Computed values

[r2SCAN shifted to the HSE06 gap] Cu2DyO2Se2Tb (space group P4mm, #99) (remark: 4f levels left out): calculated absorption onset energy minus bandgap = 0.05 eV, direct absorption edge (α = 10 μm⁻¹) = 3.53 eV, α_direct at λ = 589 nm = 0.00 per μm, theoretical maximum power conversion efficiency of a 0.5 μm thick solar cell from direct absorption = 12.5 %
[r2SCAN shifted to the HSE06 gap] Ta2Ir2SnGe (space group Pm): calculated absorption onset energy minus bandgap = 0.74 eV, direct absorption edge (α = 10 μm⁻¹) = 2.58 eV, α_direct at λ = 589 nm = 0.22 per μm, theoretical maximum power conversion efficiency of a 0.5 μm thick solar cell from direct absorption = 11.8 %
[r2SCAN shifted to the HSE06 gap] BrF3K2Pd (space group Amm2, #38): calculated absorption onset energy minus bandgap = 0.74 eV, α_direct at λ = 589 nm = 0.00 per μm, theoretical maximum power conversion efficiency of a 0.5 μm thick solar cell from direct absorption = 2.3 %
[r2SCAN+rVV10 shifted to the HSE06 gap] S4TeZr (space group Pmn2_1, #31): calculated absorption onset energy minus bandgap = 0.03 eV, direct absorption edge (α = 10 μm⁻¹) = 1.82 eV, theoretical maximum power conversion efficiency of a 0.5 μm thick solar cell from direct absorption = 28.6 %
[r2SCAN+rVV10 shifted to the HSE06 gap] ordered SnSe0.25S0.75 (space group Pmn2_1, #31): calculated absorption onset energy minus bandgap = 0.17 eV, direct absorption edge (α = 10 μm⁻¹) = 1.88 eV, α_direct at λ = 589 nm = 19 per μm, theoretical maximum power conversion efficiency of a 0.5 μm thick solar cell from direct absorption = 20.2 %
[r2SCAN shifted to the HSE06 gap] N6Sr5Ti2 (space group P-1, #2): calculated absorption onset energy minus bandgap = 0.54 eV, direct absorption edge (α = 10 μm⁻¹) = 3.38 eV, α_direct at λ = 589 nm = 0.00 per μm, theoretical maximum power conversion efficiency of a 0.5 μm thick solar cell from direct absorption = 4.7 %
[r2SCAN shifted to the HSE06 gap + SOC] HfNAt (space group Pmmn): calculated absorption onset energy minus bandgap = 1.23 eV, direct absorption edge (α = 10 μm⁻¹) = 3.18 eV, α_direct at λ = 589 nm = 0.55 per μm, theoretical maximum power conversion efficiency of a 0.5 μm thick solar cell from direct absorption = 13.3 %
[r2SCAN+rVV10 shifted to the HSE06 gap] Ca3TeS2 (space group P-3m1): calculated absorption onset energy minus bandgap = 0.94 eV, direct absorption edge (α = 10 μm⁻¹) = 3.84 eV, α_direct at λ = 589 nm = 0.00 per μm, theoretical maximum power conversion efficiency of a 0.5 μm thick solar cell from direct absorption = 3.3 %
[r2SCAN+rVV10 shifted to the HSE06 gap] CuRb2Se4V (space group Fddd, #70): calculated absorption onset energy minus bandgap = 0.27 eV, direct absorption edge (α = 10 μm⁻¹) = 2.39 eV, α_direct at λ = 589 nm = 0.00 per μm, theoretical maximum power conversion efficiency of a 0.5 μm thick solar cell from direct absorption = 15.5 %
[r2SCAN+rVV10 shifted to the HSE06 gap] Na3Er3ThTe8 (space group R-3m) (remark: 4f levels left out): calculated absorption onset energy minus bandgap = 0.67 eV, direct absorption edge (α = 10 μm⁻¹) = 2.68 eV, α_direct at λ = 589 nm = 0.29 per μm, theoretical maximum power conversion efficiency of a 0.5 μm thick solar cell from direct absorption = 13.2 %
[r2SCAN shifted to the HSE06 gap] N8Pm5Sm3 (space group R-3m, #166) (remark: 4f levels left out): calculated absorption onset energy minus bandgap = 0.09 eV, direct absorption edge (α = 10 μm⁻¹) = 0.82 eV, α_direct at λ = 589 nm = 24 per μm, theoretical maximum power conversion efficiency of a 0.5 μm thick solar cell from direct absorption = 19.6 %
[r2SCAN+rVV10 shifted to the HSE06 gap] Bi2MnNa3Se6 (space group P-1, #2): calculated absorption onset energy minus bandgap = 0.23 eV, α_direct at λ = 589 nm = 7.8 per μm, theoretical maximum power conversion efficiency of a 0.5 μm thick solar cell from direct absorption = 5.9 %
[r2SCAN+rVV10 shifted to the HSE06 gap] Po2Th (space group P-3m1, #164): calculated absorption onset energy minus bandgap = 0.44 eV, direct absorption edge (α = 10 μm⁻¹) = 2.02 eV, α_direct at λ = 589 nm = 15 per μm, theoretical maximum power conversion efficiency of a 0.5 μm thick solar cell from direct absorption = 18.2 %
[r2SCAN+rVV10 shifted to the HSE06 gap] BaSc2Te4 (space group Cmcm, #63): calculated absorption onset energy minus bandgap = 0.60 eV, direct absorption edge (α = 10 μm⁻¹) = 2.18 eV, α_direct at λ = 589 nm = 7.2 per μm, theoretical maximum power conversion efficiency of a 0.5 μm thick solar cell from direct absorption = 14.6 %
[r2SCAN shifted to the HSE06 gap] PdCr6S8 (space group R-3): calculated absorption onset energy minus bandgap = 0.32 eV, direct absorption edge (α = 10 μm⁻¹) = 0.92 eV, α_direct at λ = 589 nm = 29 per μm, theoretical maximum power conversion efficiency of a 0.5 μm thick solar cell from direct absorption = 13.5 %
[r2SCAN shifted to the HSE06 gap + SOC] AtBr2Pb (space group C2/m, #12): calculated absorption onset energy minus bandgap = 0.08 eV, direct absorption edge (α = 10 μm⁻¹) = 2.87 eV
[r2SCAN+rVV10 shifted to the HSE06 gap] Rb3PaSn2S6 (space group C2/m): calculated absorption onset energy minus bandgap = 0.55 eV, direct absorption edge (α = 10 μm⁻¹) = 3.06 eV, α_direct at λ = 589 nm = 0.00 per μm, theoretical maximum power conversion efficiency of a 0.5 μm thick solar cell from direct absorption = 8.8 %
[r2SCAN shifted to the HSE06 gap] Ca2IrNa2O6 (space group C2/m, #12): calculated absorption onset energy minus bandgap = 0.03 eV, direct absorption edge (α = 10 μm⁻¹) = 2.45 eV, α_direct at λ = 589 nm = 0.00 per μm, theoretical maximum power conversion efficiency of a 0.5 μm thick solar cell from direct absorption = 12.2 %
[r2SCAN shifted to the HSE06 gap] Ca3EuI2N2 (space group P3m1, #156): calculated absorption onset energy minus bandgap = 0.08 eV, direct absorption edge (α = 10 μm⁻¹) = 1.77 eV, α_direct at λ = 589 nm = 10 per μm, theoretical maximum power conversion efficiency of a 0.5 μm thick solar cell from direct absorption = 26.7 %
[r2SCAN+rVV10 shifted to the HSE06 gap] AgInMn2Se4 (space group I-42m, #121): calculated absorption onset energy minus bandgap = 0.07 eV, direct absorption edge (α = 10 μm⁻¹) = 2.98 eV, α_direct at λ = 589 nm = 0.00 per μm, theoretical maximum power conversion efficiency of a 0.5 μm thick solar cell from direct absorption = 17.5 %
[r2SCAN+rVV10 shifted to the HSE06 gap] C4Cl3N5S3 (space group P2_1/m, #11): calculated absorption onset energy minus bandgap = 0.13 eV, direct absorption edge (α = 10 μm⁻¹) = 2.49 eV, α_direct at λ = 589 nm = 0.00 per μm, theoretical maximum power conversion efficiency of a 0.5 μm thick solar cell from direct absorption = 13.3 %